Simulation summary

| compound | space group | functional | result |
|---|---|---|---|
| As2O3 | Pccn, No. 56 | PET-OMAD-S+D3(BJ) (machine-learned potential) | unit-cell volume 284.1 Å³; number of atoms in the cell 20; volume per atom 14.20 Å³ |
| OSSrZn | P63mc, No. 186 | r2SCAN+rVV10 | unit-cell volume 151.4 Å³; number of formula units Z 2 |
| Br4C6S4 | P21/c, No. 14 | r2SCAN+D3(BJ) | unit-cell volume (28 atoms) 609.9 Å³ |
| Ba2Cl2MgTe2 | I4/mmm, No. 139 | PET-OMAD-S (machine-learned potential) | unit-cell volume 492.1 Å³; number of formula units Z 2 |
| CdMg3Se4 | P-43m, No. 215 | DFT-r2SCAN | unit-cell volume 215.2 Å³; number of formula units Z 1; volume per atom 26.90 Å³ |
| AlGaI6Sn | R3, No. 146 | rVV10 | unit-cell volume (hexagonal axes, Z = 3) 1092 Å³; volume per atom 40.46 Å³ |
| rocksalt SrTe | Fm-3m, No. 225 | DFT-PBEsol | unit-cell volume 287.5 Å³; number of formula units Z 4; volume per atom 35.93 Å³ |
| CrCu2Pd | P4/mmm, No. 123 | HSE12 | unit-cell volume (Z = 1) 55.42 Å³ |
| Ag2Cu2O3 | I41/amd, No. 141 | DFT-r2SCAN | unit-cell volume (Z = 4) 371.2 Å³; volume per atom 13.26 Å³ |
| Al2NiRh | Cmmm, No. 65 | MACE-MPA-0 (machine-learned potential) | unit-cell volume 103.1 Å³; number of formula units Z 2 |
| Ca6Ga2As2Se5 | R-3m | r2SCAN+rVV10 | unit-cell volume (hexagonal axes) 1110 Å³; number of atoms in the cell 45 |
| Ba2H6Pd | I4/mmm, No. 139 | DFT-r2SCAN | unit-cell volume 266.8 Å³; number of atoms in the cell 18 |
| O4TaTi | Cmmm, No. 65 | DFT-PBEsol | unit-cell volume (Z = 2) 133.3 Å³ |
| Co2NiSi2 | Pmma, No. 51 | DFT-r2SCAN | unit-cell volume (10 atoms) 112.9 Å³; volume per atom 11.29 Å³ |
| GeNdTi | P4/nmm, No. 129 | PET-OMat-S (machine-learned potential) | unit-cell volume (Z = 2) 136.1 Å³; volume per atom 22.69 Å³ |
| Pr2Sn2O7 | Fd-3m | r2SCAN+rVV10 | unit-cell volume 1206 Å³; number of atoms in the cell 88; volume per atom 13.70 Å³ |
| CsSc(SeO3)2 | Pnma | rVV10 | unit-cell volume (Z = 4) 690.4 Å³; volume per atom 17.26 Å³ |
| FeB-type HfSi | Pnma | optB88-vdW | unit-cell volume 137.5 Å³; number of formula units Z 4 |
| AlBN2 | P3m1, No. 156 | rev-vdW-DF2 | unit-cell volume 97.75 Å³; number of atoms in the cell 12 |
| Sb4Te3 | R-3m, No. 166 | r2SCAN+rVV10 | unit-cell volume (hexagonal axes) 1352 Å³; number of formula units Z 6 |
| FGeSr | R-3m, No. 166 | DFT-r2SCAN | unit-cell volume (hexagonal axes, Z = 6) 375.9 Å³ |
| MgZnSSe | P4/mmm | DFT-PBEsol | unit-cell volume 71.78 Å³; number of atoms in the cell 4; volume per atom 17.95 Å³ |
| AlGa2Li3O6 | C2/m, No. 12 | DFT-PBEsol | unit-cell volume 194.0 Å³; number of atoms in the cell 24 |
| NiTe4Ti | P-3m1, No. 164 | r2SCAN+rVV10 | unit-cell volume 1953 Å³; number of formula units Z 13; volume per atom 25.04 Å³ |
| Yb-211 (BaCuO5Yb2) | - | revPBE+D3 | unit-cell volume (36 atoms) 481.7 Å³; volume per atom 13.38 Å³ |
| Ca2F3Cl | R3m | DFT-PBEsol | unit-cell volume (hexagonal axes, 18 atoms) 297.4 Å³ |
| ordered Hf0.5Zr1.5Ag | P4mm, No. 99 | vdW-DF-cx | unit-cell volume (6 atoms) 122.8 Å³ |
| Ba2CaTe3 | P-3m1, No. 164 | OFR2 | unit-cell volume (6 atoms) 229.1 Å³; volume per atom 38.18 Å³ |
| BaCaMn2O6 | C2221, No. 20 | r2SCAN+U | unit-cell volume (40 atoms) 478.4 Å³; volume per atom 11.96 Å³ |
| MnO6Ti3 | P1, No. 1 | r2SCAN+U | unit-cell volume 216.6 Å³; number of formula units Z 2 |
| LiPt | P-6m2, No. 187 | DFT-PBEsol | unit-cell volume (Z = 1) 26.96 Å³ |
| CoPd2Te2 | Ibam, No. 72 | DFT-r2SCAN | unit-cell volume 367.0 Å³; number of atoms in the cell 20 |